First-principles data

Compound; Functional; Vibrational entropy (50 K) [J/(mol K)]; Vibrational entropy (100 K) [J/(mol K)]; Vibrational entropy (200 K) [J/(mol K)]; Vibrational entropy (298 K) [J/(mol K)]; Vibrational entropy (600 K) [J/(mol K)]; Vibrational entropy (1000 K) [J/(mol K)]
trirutile iron(II) tantalate (FeTa2O6); r2SCAN+U; 14.4; 46.8; 117.9; 180.0; 314.1; 423.0